{"formula": "As4 Ba1 Bi6 O20", "sg": "P-1, No. 2", "xc": "r2SCAN shifted to the HSE06 gap with spin–orbit coupling", "n∞": 2.10, "ion-clamped dielectric constant": 4.41, "real part of the complex refractive index at 589 nm": 2.17, "long-wavelength refractive-index anisotropy": 0.054, "birefringence at 589 nm": 0.063, "Abbe's number": 22}
{"formula": "LiMgTiWO6", "sg": "R3", "xc": "r2SCAN+rVV10", "formation energy [eV/atom]": -2.75}
{"formula": "Au2 Cu3 Zn4", "sg": "C2/m, No. 12", "xc": "r²SCAN", "shear modulus [GPa]": 33.0, "Young's modulus [GPa]": 91.6, "Poisson ratio": 0.39, "density [g/cm3]": 11.3, "K [GPa]": 137, "universal elastic anisotropy (AU)": 3.1}
{"formula": "As1 Ga5 N2 P2", "sg": "R3m, No. 160", "xc": "MACE-MPA-0 (machine-learned potential)", "lowest optical-branch frequency at the BZ center (negative for an imaginary mode) [cm^-1]": 50.10}